First-principles data

trigonal C$_{3}$Ge$_{2}$Si (space group P3m1, trigonal) by r²SCAN -> lowest optical phonon at the zone centre (negative if imaginary) 147.2 cm⁻¹, mean lattice thermal conductivity at 300 K 193.8 W/(m K), lattice thermal conductivity across the c axis at 300 K 213.0 W/(m K), lattice thermal conductivity along the c axis at 300 K 155.3 W/(m K), mean lattice thermal conductivity at 300 K with a single isotope of each element 344.0 W/(m K)
tetradymite-type Sb$_{2}$Te$_{2}$Se (space group R-3m, rhombohedral), Se antisite on the Te site (Se$_{\mathrm{Te}}$), in the growth that favours it most by r2SCAN+rVV10 with HSE06 band edges -> formation energy with Fermi level in mid gap 0.05 eV
tetragonal Zr$_{8}$ZnC$_{4}$ (space group I4/m, tetragonal) by r²SCAN -> unscreened plasma energy of free electrons 2.50 eV, least unscreened plasma energy over polarisations 2.14 eV, lowest plasmon 16.46 eV, sunlight absorbed by an opaque piece 49 %, daylight through a 10 nm film 36 %, width of hyperbolic range 0.00 eV
triclinic (C$_{8}$H$_{14}$N$_{2}$)Br$_{2}$ (space group P-1, triclinic) by r2SCAN+rVV10 -> isochoric specific heat at 298 K 0.758 J/(g K)
MgNiMn3O8 (space group R-3m) by HSE -> computed least direct gap 3.39 eV
orthorhombic PbCdSnTe$_{3}$ (space group Imm2, orthorhombic) by r²SCAN -> volume 31.8 Å³/atom
tetragonal Ba$_{2}$Mn$_{3}$As$_{2}$O$_{2}$ (space group I4/mmm, tetragonal) by r²SCAN (remark: without LO-TO splitting) -> top optical phonon 397 cm-1
monoclinic RbSrTiBr$_{6}$ (space group Cc, monoclinic) by HSE -> sizes of the largest moments within atomic spheres (Ti) 0.87 μB